First-principles data

- AgLiCsCl2I (P21, #4): HSE06 hybrid DFT calculated bandgap 4.36 eV
- AgGaTe2 (I-42d): DFT (PBEsol) lowest optical phonon frequency at Γ (imaginary shown as negative) 31.15 1/cm
- IrFe14Cr (Cmmm, #65): r2SCAN meta-GGA ρλ product along the least favorable axis 13.9 ×10⁻¹⁶ Ω m², spin polarization of the current 42 %
- Fe13Ge3 (Pm-3m, #221), +1.5% axial strain in the [111] direction: DFT (PBEsol) net spin moment 1.56 μ_B/atom
- Ta2O5 (Cm): r2SCAN meta-GGA elastic constant C46 6.8 GPa
- Ga3Pd4La2Sb (P-4m2, #115): r2SCAN meta-GGA unscreened Drude plasma energy 3.87 eV, lowest bare plasma energy over all polarisations 2.20 eV, ħω of the lowest plasmon 12.27 eV, −Re(ε)/Im(ε) at a wavelength of 633 nm 0.48, solar absorptance αs (opaque) 38 %, T_lum (film thickness 10 nm) 35 %
- Zn2Ru2Y2C (C2/m, #12): r2SCAN meta-GGA principal EFG component Vzz at the Y site -1.02 ×10²¹ V/m², EFG asymmetry parameter η at the Y site 0.76, principal EFG component Vzz at the Ru site -2.66 ×10²¹ V/m², EFG asymmetry parameter η at the Ru site 0.82, magnitude of e²qQ/h at the Ru site 29.5 MHz, highest zero-field quadrupole resonance frequency of the Ru nuclei 8.05 MHz
- cubic TlBr(110) on a cubic Ge(110) substrate, lattice match 2: r2SCAN+rVV10 ideal work of separation (W_sep) 0.642 J m⁻², shortest distance across the interface 2.47 Å, interfacial dipole energy -0.244 eV
- Sn2LiAs2 (R-3m, #166): rVV10 volume 24.8 Å³/atom
- Ti2GaC (R3m): LAK electronic density of states near the Fermi level (within about 0.2 eV) 0.279 states/eV per atom, average electron speed at the Fermi level 5.020 10⁵ m/s
- Re3Tc5OsGe (Pmn21): r2SCAN meta-GGA ΔHf -0.05 eV atom⁻¹
- GaAuBa4 (C2/c, #15): r2SCAN meta-GGA ρλ product along the least favorable axis 64.4 ×10⁻¹⁶ Ω m², spin polarization of the current -1 %
- Mo2TiSr3O9 (C2, #5): r2SCAN+U and PBEsol+U (remark: signs depend on the cell's orientation) d34 2.2 pC/N, d36 -1.3 pC/N
- Ag2HgICl3 (Cm): r2SCAN+rVV10 calculated bandgap 1.30 eV
- CdSiAsP (Cc, #9), vacant P site (Va_P), defect formation energy minimized over growth conditions: r2SCAN with HSE06 band edges (remark: further charges may be stable) defect formation energy with EF halfway between the VBM and CBM 2.15 eV
- GaSn2Bi (I-42d), (110) surface, 6.8 Å film: mBEEF (remark: doubtful) electron work function 4.48 eV
- PbRh5CoMo (Pmmm, #47): r2SCAN meta-GGA lowest optical phonon frequency at Γ (imaginary shown as negative) 95.09 1/cm
- orthorhombic platinum monogermanide(011) surface, sites: 1: RPA, on RPBE's structures E_ads^RPA(CO) -0.35 eV
- tetragonal rutile tin(IV) oxide, ε_biax = +2% in the (100) plane: DFT-LDA (remark: without LO-TO splitting) highest Γ-point phonon frequency 735 1/cm [experimental value: unstrained SnO2 (rutile, P42/mnm): highest zone-centre phonon 776 cm⁻¹ (single crystal, B2g, Raman)]
- CN (Pnnm, #58), holes: HSE06 + SOC peak thermoelectric power factor per relaxation time at 300 K 3.9 ×10¹⁰ W/(m K² s), peak thermoelectric power factor per relaxation time at 600 K 10 ×10¹⁰ W/(m K² s), peak thermoelectric power factor per relaxation time at 900 K 18 ×10¹⁰ W/(m K² s)
- Ga2HfF6 (P42/mnm): HSE06 hybrid DFT calculated bandgap 4.75 eV
- NaCuCoSe2 (P3m1): HSE06 hybrid DFT calculated bandgap 1.00 eV
- Al2CuAgTe4 (I-42m, #121), Cu on the Al site (Cu_Al), defect formation energy minimized over growth conditions: r2SCAN+rVV10 with HSE06 band edges (remark: further charges may be stable) ΔEf(q = -2) with the Fermi energy at the VBM 1.70 eV
- Ir2RhPt (P4/mmm): HSE06 hybrid DFT electronic density of states near the Fermi level (within about 0.4 eV) 1.013 states/eV per atom
- SnZn2SiAs4 (I-4, #82), electrons: r2SCAN + SOC peak thermoelectric power factor per relaxation time at 300 K 9.2 ×10¹⁰ W/(m K² s), peak thermoelectric power factor per relaxation time at 600 K 35 ×10¹⁰ W/(m K² s), peak thermoelectric power factor per relaxation time at 900 K 68 ×10¹⁰ W/(m K² s)
- PtCoTeO6 (P42nm, #102): r2SCAN+U volume 10.9 Å³/atom
- Ni6GeSi (P4/mmm, #123): r2SCAN meta-GGA average imaginary part of the interband relative permittivity (800–2500 nm) 56
- Pb2HIO6 (P1, #1): r2SCAN meta-GGA energy above hull (E_hull) 23 meV per atom, E_coh per atom 3.46 eV atom⁻¹, density 7.44 g/cm³, energy of formation including the spin-orbit interaction -0.756 eV atom⁻¹
- KZnB3O6 (P-1), holes: r2SCAN + SOC Seebeck coefficient at 900 K and a carrier concentration of 1e+18 cm⁻³ 822 μV/K, Seebeck coefficient at 900 K and a carrier concentration of 1e+19 cm⁻³ 624 μV/K, Seebeck coefficient at 900 K and a carrier concentration of 1e+20 cm⁻³ 425 μV/K, Seebeck coefficient at 900 K and a carrier concentration of 1e+21 cm⁻³ 227 μV/K
- InEuNa2Sb2 (Pmc21, #26): r2SCAN+rVV10 volume 29.7 Å³/atom
- Zr2As2SeS (Imm2, #44): r2SCAN meta-GGA EF-referenced center of mass of the occupied Se 4p partial DOS -3.19 eV, occupation n_3p per S atom 4.6, EF-referenced center of mass of the occupied S 3p partial DOS -3.24 eV
- AlPt2Mg (P4/mmm, #123), +1% axial strain along [001] at fixed cross-section: DFT (PBEsol) electronic density of states near the Fermi level (within about 0.2 eV) 0.272 states/eV per atom, average electron speed at the Fermi level 7.748 10⁵ m/s, E(ε) − E(0) 0.951 meV per atom, uniaxial stress σ (positive in tension) 2.162 GPa